| formula | symmetry | theory | result |
|---|---|---|---|
| As$_7$Ge$_4$InRb$_2$ | Cm | Boltzmann equation in the hybrid HSE06 | ratio of coherences' conductivity κ$_C$ to total lattice thermal conductivity at 300 K (Boltzmann equation, HSE06) 5.79 %; mean fractional phonon linewidth ⟨Γ/ω⟩ at T = 300 K from HSE06 1.7 % |
| La4O4Se2S | Amm2 | Boltzmann equation in the hybrid HSE06 | ratio of coherences' conductivity κ$_C$ to total lattice thermal conductivity at 300 K (Boltzmann equation, HSE06) 6.51 %; ratio of maximum to minimum directional lattice thermal conductivity at 300 K from the Boltzmann transport equation with HSE06 2.57; smallest principal value of the lattice thermal conductivity tensor at 300 K (HSE06) 2.05 W/(m K); HSE06-BTE average phonon linewidth normalized by frequency at 300 K 2.21 %; mean phonon thermal conductivity at 300 K from Boltzmann transport with the HSE06 hybrid functional 3.74 W/(m K) |